DFT (r2SCAN) run on Na3Y2(BO3)3 [Amm2, No. 38] finished: mean electron effective mass = 0.57 electron masses
r²SCAN+U+rVV10 run on Ni2(SeO3)(SeO4) [Cm, No. 8] finished: mean electron effective mass = 4.50 electron masses